When κ-Hf9W4Co is calculated with r2SCAN, the cell volume V is 549.1 Å³ and the number of atoms in the cell is 28.
When Pd6Ag3Sb (space group No. 12) is calculated with r2SCAN, the unit cell volume is 320.8 Å³ and the number of formula units Z is 2.
When TaRuNiCu (space group No. 119) is calculated with PBEsol, the unit cell volume is 105.4 Å³, the number of atoms in the cell is 8 and the volume per atom is 13.17 Å³.
When SrPd2In5 (space group No. 71) is calculated with r2SCAN, the unit cell volume (16 atoms) is 377.9 Å³ and the volume per atom is 23.62 Å³.
We ran r2SCAN+U on NaMnFeO3 (space group No. 21) and found that its unit cell volume is 316.1 Å³ and its number of atoms in the cell is 24.
We ran r2SCAN on SrAg (space group No. 62) and found that its conventional cell volume is 505.8 Å³, its number of atoms in the cell is 16 and its volume per atom is 31.61 Å³.
When Pd8Zn3 (space group No. 12) is calculated with r2SCAN, the cell volume (22 atoms) is 320.9 Å³.
When SrFe2As2 (space group No. 139) is calculated with PBE (remark: doubtful), the conventional cell volume (10 atoms) is 184.1 Å³.